Within AM05, CaAgZnSi2 (F222) (F222 order) (remark: doubtful: it includes the strain energy of another functional's geometry) is found to have a total-energy difference E − E(ordered I-4m2) of -0.899 meV/atom.